DFT results

monoclinic AlBN2 in Cm, monoclinic
functional: GGA-PBEsol
conventional cell volume (Z = 4): 138.3 Å³

InP
functional: GGA-PBE
conventional cell volume: 211.5 Å³
number of formula units Z: 4

Ca3YNi8 in R3m
functional: r²SCAN
volume of the conventional unit cell (hexagonal axes): 541.4 Å³
number of formula units Z: 3

tetragonal Co39Ga38Zr3 in P4/m, tetragonal
functional: r²SCAN
unit cell volume (Z = 1): 966.4 Å³